DFT results

AgZnAl4 [C2/m] was studied in r2SCAN, where its elastic stiffness constant C46 equals -13.3 GPa.
TiTaMnRu [P4mm] was studied in r2SCAN, where its elastic stiffness constant C11 equals 472 GPa, its elastic stiffness constant C12 equals 119 GPa, its elastic stiffness constant C13 equals 122 GPa, its elastic stiffness constant C33 equals 466 GPa, its elastic stiffness constant C44 equals 91.0 GPa and its elastic stiffness constant C66 equals 98.5 GPa.
Sr2Ca4La [P3m1] was studied in r2SCAN, where its elastic stiffness constant C11 equals 31.0 GPa, its elastic stiffness constant C12 equals 15.4 GPa, its elastic stiffness constant C13 equals 5.0 GPa, its elastic stiffness constant C33 equals 37.7 GPa, its elastic stiffness constant C44 equals 8.8 GPa and its elastic stiffness constant C14 equals -3.1 GPa.
Within r2SCAN+rVV10, MoO3 [Pc] is found to have an elastic stiffness constant C44 of 19.9 GPa, an elastic stiffness constant C55 of 45.9 GPa, an elastic stiffness constant C66 of 51.6 GPa, an elastic stiffness constant C15 of 3.7 GPa, an elastic stiffness constant C25 of -1.2 GPa and an elastic stiffness constant C35 of 0.0 GPa.
ZnC6H2O4N2·2H2O [P-1] was studied in r2SCAN+rVV10, where its elastic stiffness constant C44 equals 17.3 GPa, its elastic stiffness constant C55 equals 36.2 GPa, its elastic stiffness constant C66 equals 15.1 GPa, its elastic stiffness constant C14 equals 8.6 GPa, its elastic stiffness constant C15 equals -36.4 GPa and its elastic stiffness constant C16 equals -18.3 GPa.
Ca3P3N7 [P2/c] was studied in r2SCAN, where its elastic stiffness constant C44 equals 25.1 GPa, its elastic stiffness constant C55 equals 107 GPa, its elastic stiffness constant C66 equals 50.6 GPa, its elastic stiffness constant C15 equals -35.2 GPa, its elastic stiffness constant C25 equals 15.9 GPa and its elastic stiffness constant C35 equals -52.1 GPa.
NbIrAl2 [P4/mmm] was studied in r2SCAN, where its elastic stiffness constant C11 equals 368 GPa, its elastic stiffness constant C12 equals 95.1 GPa, its elastic stiffness constant C13 equals 138 GPa, its elastic stiffness constant C33 equals 246 GPa, its elastic stiffness constant C44 equals 137 GPa and its elastic stiffness constant C66 equals 74.9 GPa.
rock salt LaN [Fm-3m] was studied in r2SCAN, where its elastic stiffness constant C11 equals 223 GPa, its elastic stiffness constant C12 equals 86.0 GPa and its elastic stiffness constant C44 equals 74.3 GPa.
Zn2Sn2Sb3As [C2] was studied in r2SCAN+rVV10, where its elastic stiffness constant C46 equals -0.1 GPa.
Sc5HfZn4 [P4/mmm] was studied in r2SCAN, where its elastic stiffness constant C11 equals 132 GPa, its elastic stiffness constant C12 equals 49.9 GPa, its elastic stiffness constant C13 equals 64.8 GPa, its elastic stiffness constant C33 equals 115 GPa, its elastic stiffness constant C44 equals 77.8 GPa and its elastic stiffness constant C66 equals 63.1 GPa.
MgNiAl4O8 [R3m] was studied in r2SCAN+U, where its elastic stiffness constant C11 equals 384 GPa, its elastic stiffness constant C12 equals 128 GPa, its elastic stiffness constant C13 equals 114 GPa, its elastic stiffness constant C33 equals 392 GPa, its elastic stiffness constant C44 equals 91.3 GPa and its elastic stiffness constant C14 equals 34.9 GPa.
Ba2Pd5Ge4 [Cmce] was studied in r2SCAN, where its elastic stiffness constant C44 equals 48.3 GPa, its elastic stiffness constant C55 equals 31.6 GPa and its elastic stiffness constant C66 equals 22.9 GPa.
Within r2SCAN, Sc3NiPd2Al3 [P-62m] is found to have an elastic stiffness constant C11 of 158 GPa, an elastic stiffness constant C12 of 91.9 GPa, an elastic stiffness constant C13 of 111 GPa, an elastic stiffness constant C33 of 120 GPa and an elastic stiffness constant C44 of 63.4 GPa.
Within r2SCAN, BaNi2Si2 [Cmcm] is found to have an elastic stiffness constant C44 of 44.4 GPa, an elastic stiffness constant C55 of 13.9 GPa and an elastic stiffness constant C66 of 82.3 GPa.
Within r2SCAN, HfRhCuSn [F-43m] is found to have an elastic stiffness constant C11 of 171 GPa, an elastic stiffness constant C12 of 167 GPa and an elastic stiffness constant C44 of 74.2 GPa.
Within r2SCAN+rVV10, C12H21NO [P2_1] is found to have an elastic stiffness constant C46 of 1.2 GPa.
YHfNi [P4/nmm] was studied in r2SCAN, where its elastic stiffness constant C11 equals 143 GPa, its elastic stiffness constant C12 equals 62.4 GPa, its elastic stiffness constant C13 equals 65.7 GPa, its elastic stiffness constant C33 equals 145 GPa, its elastic stiffness constant C44 equals 29.8 GPa and its elastic stiffness constant C66 equals 43.8 GPa.
Y3CoGa3 [C2/m] was studied in r2SCAN, where its elastic stiffness constant C11 equals 125 GPa, its elastic stiffness constant C12 equals 50.3 GPa, its elastic stiffness constant C13 equals 39.9 GPa, its elastic stiffness constant C22 equals 126 GPa, its elastic stiffness constant C23 equals 44.6 GPa and its elastic stiffness constant C33 equals 146 GPa.
LaYFe2Si4 [Pm] was studied in r2SCAN, where its elastic stiffness constant C46 equals -0.1 GPa.
Sc6SeO12 [R-3] was studied in r2SCAN, where its elastic stiffness constant C11 equals 291 GPa, its elastic stiffness constant C12 equals 146 GPa, its elastic stiffness constant C13 equals 122 GPa, its elastic stiffness constant C33 equals 295 GPa, its elastic stiffness constant C44 equals 108 GPa and its elastic stiffness constant C14 equals -13.3 GPa.
Ba2ScRuO6 [Fm-3m] was studied in r2SCAN, where its elastic stiffness constant C11 equals 298 GPa, its elastic stiffness constant C12 equals 92.5 GPa and its elastic stiffness constant C44 equals 97.0 GPa.
Within r2SCAN, Ag3(PF6)Cl2 [C2/m] is found to have an elastic stiffness constant C11 of 47.3 GPa, an elastic stiffness constant C12 of 25.9 GPa, an elastic stiffness constant C13 of 11.7 GPa, an elastic stiffness constant C22 of 27.7 GPa, an elastic stiffness constant C23 of 18.7 GPa and an elastic stiffness constant C33 of 28.4 GPa.
Within r2SCAN+rVV10, C12H16F4O4 [P-1] is found to have an elastic stiffness constant C45 of 2.2 GPa, an elastic stiffness constant C46 of -0.7 GPa and an elastic stiffness constant C56 of 0.2 GPa.
LaTa2N4 [Cmcm] was studied in r2SCAN, where its elastic stiffness constant C44 equals 157 GPa, its elastic stiffness constant C55 equals 144 GPa and its elastic stiffness constant C66 equals 164 GPa.